Simulation summary

r2SCAN predicts that Cu$_{2}$Sb with 1/16 substitution of Cu atoms by Ag and 2/8 substitution of Sb atoms by Zn has a volume change on forming from the elements of -7.88 %, a heat of formation of 0.0562 eV/atom and an energy above competing phases of 0.075 eV/atom.
r2SCAN gives RhCuZn$_{2}$ (space group Fm$\bar{3}$m) an energy above hull of 52 meV/atom, a cohesive energy of 3.38 eV/atom, a states at Fermi level of 0.39 per eV per atom, an unenhanced Sommerfeld coefficient of 3.68 mJ/(mol K²) and a density of 9.56 g/cm³.
r2SCAN gives bulk AgAl a volume change on forming from the elements of -0.38 %, a heat of formation of -4.62 kJ/mol and an energy above competing phases of -4.62 kJ/mol.
r2SCAN+rVV10 predicts that a-SiO2–TiO2 (93 mol% SiO2, 7 mol% TiO2) (remark: a learned potential made the glass; the cells have voids) has a vibrational entropy at 300 K of 1.72 k_B per atom and a zero-point energy of 103 meV/atom.
r2SCAN predicts that Ca$_{6}$Ag$_{5}$Sn (space group Immm) has an energy above hull of 44 meV/atom, a cohesive energy of 2.88 eV/atom, a states at Fermi level of 0.54 per eV per atom, an unenhanced Sommerfeld coefficient of 15.2 mJ/(mol K²), a density of 4.86 g/cm³ and a formation energy with spin-orbit coupling of -0.371 eV/atom.
r2SCAN predicts that MnInCrSe3 (space group Cmcm) has a vibrational entropy (50 K) of 42.0 J/(mol K), a vibrational entropy (100 K) of 101.4 J/(mol K), a vibrational entropy (200 K) of 187.8 J/(mol K), a vibrational entropy (298 K) of 243.6 J/(mol K), a vibrational entropy (600 K) of 346.2 J/(mol K) and a vibrational entropy (1000 K) of 421.8 J/(mol K).
r2SCAN+U predicts that CoSn(BO$_{3}$)$_{2}$ (space group R$\bar{3}$) has a vibrational entropy (50 K) of 5 J/(mol K), a vibrational entropy (100 K) of 26 J/(mol K), a vibrational entropy (200 K) of 84 J/(mol K), a vibrational entropy (298 K) of 138 J/(mol K), a vibrational entropy (600 K) of 267 J/(mol K) and a vibrational entropy (1000 K) of 381 J/(mol K).
r2SCAN gives Ca$_{3}$Pd$_{4}$Sn$_{2}$ (space group C2/m) an energy above hull of 48 meV/atom, a cohesive energy of 4.01 eV/atom, a states at Fermi level of 0.39 per eV per atom, an unenhanced Sommerfeld coefficient of 8.37 mJ/(mol K²), a density of 6.38 g/cm³ and a formation energy with spin-orbit coupling of -0.766 eV/atom.
r2SCAN+U gives BiCrNbO$_{6}$ (space group Cmm2) a vibrational entropy (50 K) of 12.6 J/(mol K), a vibrational entropy (100 K) of 43.2 J/(mol K), a vibrational entropy (200 K) of 113.4 J/(mol K), a vibrational entropy (298 K) of 175.5 J/(mol K), a vibrational entropy (600 K) of 311.4 J/(mol K) and a vibrational entropy (1000 K) of 421.2 J/(mol K).
r2SCAN gives Pd$_{5}$AuBi (space group P4/mmm) an energy above hull of 57 meV/atom, a cohesive energy of 3.88 eV/atom, a states at Fermi level of 0.56 per eV per atom, an unenhanced Sommerfeld coefficient of 9.24 mJ/(mol K²), a density of 12.61 g/cm³ and a formation energy with spin-orbit coupling of -0.115 eV/atom.
r2SCAN predicts that IrAsS (space group Pca2$_{1}$) has an isochoric heat capacity (50 K) of 9.6 J/(mol K), an isochoric heat capacity (100 K) of 31.5 J/(mol K), an isochoric heat capacity (200 K) of 56.7 J/(mol K), an isochoric heat capacity (298 K) of 65.7 J/(mol K), an isochoric heat capacity (600 K) of 72.3 J/(mol K) and an isochoric heat capacity (1000 K) of 73.8 J/(mol K).
r2SCAN predicts that SrAl2As2O7 (space group R32) has a vibrational entropy (50 K) of 23 J/(mol K), a vibrational entropy (100 K) of 71 J/(mol K), a vibrational entropy (200 K) of 163 J/(mol K), a vibrational entropy (298 K) of 241 J/(mol K), a vibrational entropy (600 K) of 413 J/(mol K) and a vibrational entropy (1000 K) of 556 J/(mol K).
r2SCAN gives aluminum antimonate (AlSbO$_{4}$) (space group I4$_{1}$md) an isochoric heat capacity (50 K) of 6.0 J/(mol K), an isochoric heat capacity (100 K) of 27.6 J/(mol K), an isochoric heat capacity (200 K) of 72.0 J/(mol K), an isochoric heat capacity (298 K) of 100.8 J/(mol K), an isochoric heat capacity (600 K) of 133.8 J/(mol K) and an isochoric heat capacity (1000 K) of 143.4 J/(mol K).
r2SCAN predicts that VAl$_{13}$ (space group C2/m) has an energy above hull of 68 meV/atom, a cohesive energy of 3.70 eV/atom, a states at Fermi level of 0.38 per eV per atom, an unenhanced Sommerfeld coefficient of 12.6 mJ/(mol K²) and a density of 2.98 g/cm³.
r2SCAN gives CuHg$_{2}$InS$_{4}$ (space group Pmn2$_{1}$) an isochoric heat capacity (50 K) of 75.2 J/(mol K), an isochoric heat capacity (100 K) of 124.8 J/(mol K), an isochoric heat capacity (200 K) of 171.2 J/(mol K), an isochoric heat capacity (298 K) of 185.6 J/(mol K), an isochoric heat capacity (600 K) of 196.0 J/(mol K) and an isochoric heat capacity (1000 K) of 198.4 J/(mol K).
PBEsol+DMFT gives Nb$_{2}$RuCo (space group P4/mmm) an electronic heat capacity coefficient γ of 15.660 mJ/(mol K²).
r2SCAN gives Ni2Rh6Zn (space group C2/c) an energy above hull of 60 meV/atom, a cohesive energy of 4.86 eV/atom, a states at Fermi level of 1.25 per eV per atom, an unenhanced Sommerfeld coefficient of 26.46 mJ/(mol K²) and a density of 11.23 g/cm³.
r2SCAN gives CaLaMg$_{2}$ (space group Fm$\bar{3}$m) an energy above hull of 0.0 meV/atom, a cohesive energy of 2.48 eV/atom, a states at Fermi level of 1.01 per eV per atom, an unenhanced Sommerfeld coefficient of 9.52 mJ/(mol K²) and a density of 3.00 g/cm³.
r2SCAN predicts that Cs$_{3}$Pb$_{2}$F$_{9}$ (space group P$\bar{3}$m1) has an energy above hull of 97 meV/atom, a cohesive energy of 3.69 eV/atom, a states at Fermi level of 0.02 per eV per atom, an unenhanced Sommerfeld coefficient of 0.8 mJ/(mol K²), a density of 5.22 g/cm³ and a formation energy with spin-orbit coupling of -2.534 eV/atom.
r2SCAN gives Sr$_{2}$Rh$_{2}$Ge (space group Fdd2) an energy above hull of 0.0 meV/atom, a cohesive energy of 4.27 eV/atom, a states at Fermi level of 0.42 per eV per atom, an unenhanced Sommerfeld coefficient of 4.95 mJ/(mol K²) and a density of 6.49 g/cm³.
r2SCAN predicts that Zr$_{3}$Rh$_{2}$Au (space group P4/mmm) has an energy above hull of 88 meV/atom, a cohesive energy of 5.92 eV/atom, a states at Fermi level of 0.90 per eV per atom, an unenhanced Sommerfeld coefficient of 12.72 mJ/(mol K²), a density of 10.17 g/cm³ and a formation energy with spin-orbit coupling of -0.706 eV/atom.
PBEsol+DMFT predicts that the (110) surface of Ta2MnFe (space group Fm-3m) (4.3 Å film) has an electronic heat capacity coefficient γ of 21.380 mJ/(mol K²).
r2SCAN+rVV10 predicts that Pu$_{2}$Ti$_{2}$O$_{5}$Te$_{2}$ (space group I4/mmm) has an energy above hull of 34 meV/atom, a cohesive energy of 6.12 eV/atom, a states at Fermi level of 0.09 per eV per atom, an unenhanced Sommerfeld coefficient of 2.4 mJ/(mol K²), a density of 7.78 g/cm³ and a formation energy with spin-orbit coupling of -2.791 eV/atom.
PBEsol+DMFT gives an atomically thin sheet of molybdenum ditelluride (MoTe$_{2}$) (under an in-plane biaxial strain of +0.8%) an electronic heat capacity coefficient γ of 1.689 mJ/(mol K²).
r2SCAN gives MgCdGe$_{2}$P$_{4}$ (space group I$\bar{4}$) a lowest optical phonon at the zone centre (negative if imaginary) of 82.86 cm⁻¹, a mean linear thermal expansion coefficient at 300 K of 4.878 10⁻⁶/K, a mean Grüneisen parameter at 300 K of 0.653, a heat capacity at constant pressure at 300 K of 175.92 J/(mol K) and an entropy at 298.15 K of 217.44 J/(mol K).
r2SCAN+rVV10 gives La$_{2}$Co$_{2}$Si (space group R$\bar{3}$m) an energy above hull of 100 meV/atom, a cohesive energy of 4.96 eV/atom, a states at Fermi level of 0.67 per eV per atom, an unenhanced Sommerfeld coefficient of 7.90 mJ/(mol K²) and a density of 6.26 g/cm³.
r2SCAN+rVV10 gives TaNbS4 (space group P-6m2) an energy above hull of 7 meV/atom, a states at Fermi level of 0.42 per eV per atom, an unenhanced Sommerfeld coefficient of 6.00 mJ/(mol K²), a density of 5.62 g/cm³ and a formation energy with spin-orbit coupling of -1.212 eV/atom.
PBEsol+DMFT predicts that NaRuO$_{3}$ (space group R$\bar{3}$m) has an electronic heat capacity coefficient γ of 9.495 mJ/(mol K²).
r2SCAN predicts that Ca$_{3}$LaIr$_{2}$ (space group C2/m) has an energy above hull of 31 meV/atom, a cohesive energy of 4.53 eV/atom, a states at Fermi level of 0.52 per eV per atom, an unenhanced Sommerfeld coefficient of 7.38 mJ/(mol K²), a density of 6.74 g/cm³ and a formation energy with spin-orbit coupling of -0.425 eV/atom.
r2SCAN, harmonic, at constant volume gives MgAl$_{2}$SiN$_{4}$ (space group Cmc2$_{1}$) a harmonic heat capacity at 298 K by r2SCAN of 119.2 J/(mol K).
r2SCAN predicts that LaMg$_{4}$Ni$_{2}$ (space group Cmmm) has an energy above hull of 61 meV/atom, a cohesive energy of 2.98 eV/atom, a states at Fermi level of 0.59 per eV per atom, an unenhanced Sommerfeld coefficient of 9.80 mJ/(mol K²) and a density of 4.11 g/cm³.
r2SCAN+rVV10 gives amorphous SrO-doped SiO$_{2}$ (9 mol% SrO) (remark: a learned potential made the glass) a vibrational entropy at 300 K of 1.79 k_B per atom and a zero-point energy of 101 meV/atom.